First-principles data

| formula | symmetry | system | functional | frequency ω at which the normalized cumulative κL reaches 50% [cm⁻¹] | frequency ω at which the normalized cumulative κL reaches 90% [cm⁻¹] |
|---|---|---|---|---|---|
| Nd2HgO4 | C2/m | 600 K | r2SCAN meta-GGA | 40 | 127 |
| La4SbTe2Se | P2/m | 300 K | r2SCAN+rVV10 | 55 | 99 |
| Ca3Mg2Cu2P4 | P-3m1 | 300 K | r2SCAN meta-GGA | 83 | 167 |
| erbium(III) selenite (Er2(SeO3)3) | P-1 | 600 K | r2SCAN meta-GGA | 38 | 151 |
| Be5Te3Se2 | I-4m2 | 300 K | r2SCAN meta-GGA | 76 | 136 |
| BaBi2O6 | P-31m | 600 K | r2SCAN meta-GGA | 49 | 204 |
| In2RhS4 | Imma | 300 K | r2SCAN meta-GGA | 36 | 125 |
| BiInSe3 | R3m | 300 K | r2SCAN+rVV10 | 30 | 93 |
| spinel MnSc2S4 | - | 600 K | r2SCAN meta-GGA | 49 | 150 |
| MgCdS2 | P3m1 | 300 K | r2SCAN meta-GGA | 46 | 137 |
| PbCuP2O7 | P21/c | 300 K | r2SCAN meta-GGA | 37 | 249 |
| Mg5Ni3O8 | R-3m | 300 K | r2SCAN+U | 100 | 321 |
| Cu6TaNbSe8 | F-43m | 300 K | r2SCAN meta-GGA | 26 | 56 |
| Na2MgSiO4 | Pc | 300 K | r2SCAN meta-GGA | 65 | 168 |
| GaAl2N3 | Cm | 600 K | r2SCAN meta-GGA | 104 | 303 |
| actinium sesquioxide (Ac2O3) | P-3m1 | 300 K | r2SCAN meta-GGA | 53 | 233 |